Computed values

With r2SCAN meta-GGA, we obtain for MnCoB (Pnma) an elastic constant (C44) of 191 GPa, an elastic constant (C55) of 116 GPa and an elastic constant (C66) of 191 GPa. Calculations on Sc2AgAuSn2 (Pm) with r2SCAN meta-GGA yield a resistivity times mean free path along worst axis of 506 ×10⁻¹⁶ Ω m².